* Ca₃Ag₇Al₂ (R3̄m, No. 166): r²SCAN Im ε_inter at ħω = 0.5 eV 149, Im ε_inter at ħω = 0.75 eV 58, Im ε_inter at ħω = 1 eV 33, Im ε_inter at ħω = 1.25 eV 21, Im ε_inter at ħω = 1.5 eV 15, Im ε_inter at ħω = 2 eV 9.3
* Ca₃Pd₄Sb₄ (Immm, No. 71): r²SCAN Im ε_inter at ħω = 0.5 eV 25, Im ε_inter at ħω = 0.75 eV 19, Im ε_inter at ħω = 1 eV 16, Im ε_inter at ħω = 1.25 eV 12, Im ε_inter at ħω = 1.5 eV 11, Im ε_inter at ħω = 2 eV 12
* CoPdCu (P4/nmm, No. 129): r²SCAN Im ε_inter at ħω = 0.5 eV 58, Im ε_inter at ħω = 0.75 eV 49, Im ε_inter at ħω = 1 eV 45, Im ε_inter at ħω = 1.25 eV 41, Im ε_inter at ħω = 1.5 eV 31, Im ε_inter at ħω = 2 eV 16
* BaSn₂Te₄ (I422, No. 97): r²SCAN+rVV10 Im ε_inter at ħω = 0.5 eV 8.6, Im ε_inter at ħω = 0.75 eV 9.8, Im ε_inter at ħω = 1 eV 7.1, Im ε_inter at ħω = 1.25 eV 2.2, Im ε_inter at ħω = 1.5 eV 3.5, Im ε_inter at ħω = 2 eV 12
* Ca₂AuIn₈ (P4/mmm, No. 123): r²SCAN Im ε_inter at ħω = 3 eV 8.5, Im ε_inter at ħω = 5 eV 3.4
* Nb₆VAu (Cmmm, No. 65): r²SCAN Im ε_inter at ħω = 3 eV 17, Im ε_inter at ħω = 5 eV 12
* Mg3Rh2AuIn3 (P-62m): r²SCAN Im ε_inter at ħω = 0.5 eV 86, Im ε_inter at ħω = 0.75 eV 49, Im ε_inter at ħω = 1 eV 29, Im ε_inter at ħω = 1.25 eV 20, Im ε_inter at ħω = 1.5 eV 15, Im ε_inter at ħω = 2 eV 16
* Y₄CNS₂ (P2/m, No. 10): r²SCAN Im ε_inter at ħω = 3 eV 3.8, Im ε_inter at ħω = 5 eV 5.6
* Sc₅Zr₄Zn (P4/mmm, No. 123): r²SCAN Im ε_inter at ħω = 3 eV 13, Im ε_inter at ħω = 5 eV 5.7
* HfGeS (I4/mmm): r²SCAN Im ε_inter at ħω = 3 eV 14, Im ε_inter at ħω = 5 eV 12
* Sr₂Cu₃GaGe₄ (P4̄m2, No. 115): r²SCAN Im ε_inter at ħω = 3 eV 13, Im ε_inter at ħω = 5 eV 8.0
* Ti₄VCo₃ (Pmmm, No. 47): r²SCAN Im ε_inter at ħω = 0.5 eV 58, Im ε_inter at ħω = 0.75 eV 33, Im ε_inter at ħω = 1 eV 23, Im ε_inter at ħω = 1.25 eV 22, Im ε_inter at ħω = 1.5 eV 23, Im ε_inter at ħω = 2 eV 23
* HfZr3Zn4 (P4/mmm): r²SCAN Im ε_inter at ħω = 0.5 eV 52, Im ε_inter at ħω = 0.75 eV 40, Im ε_inter at ħω = 1 eV 30, Im ε_inter at ħω = 1.25 eV 24, Im ε_inter at ħω = 1.5 eV 24, Im ε_inter at ħω = 2 eV 28
* BaCa₂Mg (P4mm, No. 99): r²SCAN Im ε_inter at ħω = 3 eV 3.8, Im ε_inter at ħω = 5 eV 2.3
* SrCu₃Ga₂ (P6/mmm, No. 191): r²SCAN Im ε_inter at ħω = 3 eV 9.1, Im ε_inter at ħω = 5 eV 5.8
* La₄RhPtBr₂ (P2/m, No. 10): r²SCAN+rVV10 Im ε_inter at ħω = 0.5 eV 27, Im ε_inter at ħω = 0.75 eV 24, Im ε_inter at ħω = 1 eV 18, Im ε_inter at ħω = 1.25 eV 11, Im ε_inter at ħω = 1.5 eV 13, Im ε_inter at ħω = 2 eV 6.1
* MgTa₂Pd₉ (I4/mmm, No. 139): r²SCAN Im ε_inter at ħω = 0.5 eV 35, Im ε_inter at ħω = 0.75 eV 45, Im ε_inter at ħω = 1 eV 40, Im ε_inter at ħω = 1.25 eV 34, Im ε_inter at ħω = 1.5 eV 32, Im ε_inter at ħω = 2 eV 30
* PrPt (Pnma, No. 62): r²SCAN Im ε_inter at ħω = 0.5 eV 50, Im ε_inter at ħω = 0.75 eV 43, Im ε_inter at ħω = 1 eV 33, Im ε_inter at ħω = 1.25 eV 20, Im ε_inter at ħω = 1.5 eV 14, Im ε_inter at ħω = 2 eV 13
* HfAu₉ (C2/m, No. 12): r²SCAN Im ε_inter at ħω = 0.5 eV 68, Im ε_inter at ħω = 0.75 eV 52, Im ε_inter at ħω = 1 eV 45, Im ε_inter at ħω = 1.25 eV 38, Im ε_inter at ħω = 1.5 eV 33, Im ε_inter at ħω = 2 eV 19
* NiRu₂IrAl₄ (R3̄m, No. 166): r²SCAN Im ε_inter at ħω = 3 eV 9.9, Im ε_inter at ħω = 5 eV 6.5
* SrRhGa4 (Pmma): r²SCAN Im ε_inter at ħω = 3 eV 14, Im ε_inter at ħω = 5 eV 7.7
* LaPdAg2In4 (R-3m): r²SCAN Im ε_inter at ħω = 0.5 eV 71, Im ε_inter at ħω = 0.75 eV 38, Im ε_inter at ħω = 1 eV 24, Im ε_inter at ħω = 1.25 eV 24, Im ε_inter at ħω = 1.5 eV 20, Im ε_inter at ħω = 2 eV 23
* KZnIn₆ (P4/mmm, No. 123): r²SCAN Im ε_inter at ħω = 3 eV 13, Im ε_inter at ħω = 5 eV 2.6
* Co₂Cu (P3̄m1, No. 164): r²SCAN Im ε_inter at ħω = 3 eV 14, Im ε_inter at ħω = 5 eV 4.8
* AgSc₆S₄ (Cmcm, No. 63): r²SCAN Im ε_inter at ħω = 0.5 eV 63, Im ε_inter at ħω = 0.75 eV 35, Im ε_inter at ħω = 1 eV 28, Im ε_inter at ħω = 1.25 eV 27, Im ε_inter at ħω = 1.5 eV 17, Im ε_inter at ħω = 2 eV 10
* LaPtIn (Pnma, No. 62): r²SCAN Im ε_inter at ħω = 0.5 eV 52, Im ε_inter at ħω = 0.75 eV 52, Im ε_inter at ħω = 1 eV 45, Im ε_inter at ħω = 1.25 eV 36, Im ε_inter at ħω = 1.5 eV 24, Im ε_inter at ħω = 2 eV 14
* SrMg₃Ga₂ (Immm, No. 71): r²SCAN Im ε_inter at ħω = 0.5 eV 37, Im ε_inter at ħω = 0.75 eV 20, Im ε_inter at ħω = 1 eV 21, Im ε_inter at ħω = 1.25 eV 23, Im ε_inter at ħω = 1.5 eV 28, Im ε_inter at ħω = 2 eV 27
* Nb₅AlSn₂ (I4/mcm, No. 140): r²SCAN Im ε_inter at ħω = 0.5 eV 69, Im ε_inter at ħω = 0.75 eV 50, Im ε_inter at ħω = 1 eV 39, Im ε_inter at ħω = 1.25 eV 31, Im ε_inter at ħω = 1.5 eV 28, Im ε_inter at ħω = 2 eV 22
* TaNbC2 (R-3m): r²SCAN Im ε_inter at ħω = 0.5 eV 56, Im ε_inter at ħω = 0.75 eV 28, Im ε_inter at ħω = 1 eV 16, Im ε_inter at ħω = 1.25 eV 11, Im ε_inter at ħω = 1.5 eV 9.9, Im ε_inter at ħω = 2 eV 8.8
* Ta₆NbW₅ (Immm, No. 71): r²SCAN Im ε_inter at ħω = 3 eV 17, Im ε_inter at ħω = 5 eV 22
* BaSr2Al4 (Immm): r²SCAN Im ε_inter at ħω = 0.5 eV 29, Im ε_inter at ħω = 0.75 eV 21, Im ε_inter at ħω = 1 eV 22, Im ε_inter at ħω = 1.25 eV 22, Im ε_inter at ħω = 1.5 eV 20, Im ε_inter at ħω = 2 eV 9.0
* La₂NiRh₂ (Cmce, No. 64): r²SCAN Im ε_inter at ħω = 0.5 eV 56, Im ε_inter at ħω = 0.75 eV 47, Im ε_inter at ħω = 1 eV 35, Im ε_inter at ħω = 1.25 eV 31, Im ε_inter at ħω = 1.5 eV 28, Im ε_inter at ħω = 2 eV 24